Q: What does r2SCAN meta-GGA give for Sr₂Fe₃O₃S₂ (space group Pbam, #55)?
A: The volume of the conventional unit cell (Z = 2) is 297.2 Å³.

Q: What does PET-MAD-S 1.6 (machine-learned potential) give for In₄AlAs₂Sb₃ (space group Imm2, #44)?
A: The volume of the conventional unit cell (20 atoms) is 620.4 Å³.

Task: estimate the HSE06+D3 result for HoHBr₂ (space group P6₃/mmc, #194).
Answer: volume of the conventional unit cell (8 atoms) 166.1 Å³ and volume per atom 20.76 Å³

Task: estimate the GFN1-xTB (tight binding) result for Al4PSbAs2 (space group I-4).
Answer: volume of the conventional unit cell 357.3 Å³ and number of formula units Z 2